We ran r²SCAN+rVV10 with HSE06 band edges on a Se interstitial in ordered Cd0.5Zn0.5Se (space group I-42d) (in the growth that favours it most) and found that its defect formation enthalpy with the Fermi energy at midgap is 1.86 eV. We ran r2SCAN meta-GGA on barium pernitride (space group C2/c) and found that its stiffness matrix element C44 is 52.3 GPa, its stiffness matrix element C55 is 38.6 GPa, its stiffness matrix element C66 is 36.3 GPa, its stiffness matrix element C15 is -15.4 GPa, its stiffness matrix element C25 is 21.3 GPa and its stiffness matrix element C35 is 1.5 GPa.